Computed values

r²SCAN gives PtZn3 [Pmmn] a unit cell volume of 112.2 Å³ and a number of formula units Z of 2.

HSE03 predicts that Nb4Ta4SiGe3 [Amm2] has a unit cell volume (24 atoms) of 408.7 Å³.

r²SCAN predicts that Rb4Nb3SbO12 [R-3m] has a unit cell volume (hexagonal axes) of 787.2 Å³ and a number of formula units Z of 3.

GGA-PBE predicts that LiScGeO4 [Imma] has a unit cell volume of 301.6 Å³ and a number of atoms in the cell of 28.

rev-vdW-DF2 gives HfSnS3Se [Pm] a unit cell volume of 141.5 Å³ and a number of atoms in the cell of 6.

r²SCAN+rVV10 gives LiIn3Cl6 [Fm-3m] a unit cell volume of 995.2 Å³ and a number of formula units Z of 4.

MACE-MPA-0 (machine-learned potential) gives Ti3NbO8 [P-4m2] a unit cell volume of 126.6 Å³ and a number of formula units Z of 1.

MACE-MPA-0 (machine-learned potential) predicts that KTO [R3m] has a unit cell volume (hexagonal axes) of 196.6 Å³ and a number of atoms in the cell of 15.

r²SCAN predicts that CrCo6IrAs24 [P-1] has a unit cell volume (Z = 1) of 571.8 Å³.

r²SCANh predicts that cubic perovskite potassium manganese trifluoride [Pm-3m] has a unit cell volume (5 atoms) of 72.65 Å³.

GGA-PBEsol predicts that Hf2OsIn3 [P6_3/mmc] has a unit cell volume (Z = 2) of 233.8 Å³ and a volume per atom of 19.49 Å³.

HSE gives SrCaBr2 [R-3m] a unit cell volume (hexagonal axes, 12 atoms) of 527.1 Å³.

r²SCAN predicts that NaCdSn [Imm2] has a unit cell volume of 312.1 Å³, a number of formula units Z of 4 and a volume per atom of 26.01 Å³.

GGA-PBEsol gives B7N4P3 [I-4m2] a unit cell volume of 226.2 Å³, a number of atoms in the cell of 28 and a volume per atom of 8.080 Å³.

GGA-PBEsol predicts that delta-Ni2Al3 [P-3m1] has a unit cell volume of 67.43 Å³, a number of atoms in the cell of 5 and a volume per atom of 13.49 Å³.

r²SCAN predicts that magnesium tetraboride [Pnma] has a unit cell volume of 178.0 Å³ and a number of atoms in the cell of 20.

GGA-PBE gives CsRbMg2I6 [P-6m2] a unit cell volume of 429.4 Å³ and a number of atoms in the cell of 10.

r²SCAN predicts that Rh2RuO6 [P4_2/mnm] has a unit cell volume (18 atoms) of 186.8 Å³.

r²SCAN+D3 predicts that diantimony tetroxide [Pna2_1] has a unit cell volume (24 atoms) of 308.9 Å³.

r²SCAN gives Sr3CaZrO6 [R-3c] a unit cell volume (hexagonal axes, 66 atoms) of 1007 Å³.

r²SCAN predicts that CdSnBiSb [Cm] has a unit cell volume (8 atoms) of 294.8 Å³ and a volume per atom of 36.85 Å³.

GGA-PBEsol gives Ga3BN2Sb2 [Pm] a unit cell volume of 132.1 Å³ and a number of formula units Z of 1.

r²SCAN+D3(BJ) predicts that NaHgP [P6_3mc] has a unit cell volume of 148.9 Å³, a number of atoms in the cell of 6 and a volume per atom of 24.81 Å³.

r²SCAN gives Er3Re2Si3 [P6_3/mcm] a unit cell volume (Z = 2) of 285.3 Å³.

PET-OMat-S+D3(BJ) (machine-learned potential) predicts that RbLiZnS2 [C2/c] has a unit cell volume of 433.9 Å³, a number of formula units Z of 4 and a volume per atom of 21.70 Å³.

SevenNet-l3i5 (machine-learned potential) predicts that YGa2AlO6 [R3] has a unit cell volume (hexagonal axes, 30 atoms) of 325.2 Å³.

PET-OMAD-S+D3(BJ) (machine-learned potential) gives Bi2InSbTe6 [Cm] a unit cell volume of 605.2 Å³ and a number of formula units Z of 2.

PBE+D3(BJ) predicts that AgAsS2 [R-3m] has a unit cell volume (hexagonal axes) of 221.9 Å³ and a number of formula units Z of 3.

r²SCAN+D3(BJ) predicts that Ca2ZrTiO6 [I4/m] has a unit cell volume of 240.7 Å³ and a number of formula units Z of 2.

r²SCANh predicts that In2Ga13SbO24 [P1] has a unit cell volume of 446.4 Å³ and a number of formula units Z of 1.

r²SCAN+rVV10 gives K2MgHg2S4 [Ibam] a unit cell volume (Z = 4) of 913.7 Å³.

EAM (force field) predicts that Fe3Al [I4/mmm] has a unit cell volume (16 atoms) of 200.3 Å³ and a volume per atom of 12.52 Å³.